LAK run on ordered Sc2In0.5Al0.25Ga0.25 (space group Imm2, orthorhombic) (remark: doubtful: it includes the strain energy of another functional's geometry) finished: enthalpy of mixing ΔH_mix from the P-6m2 end members Sc4InAl and Sc4InGa = -1.680 meV per atom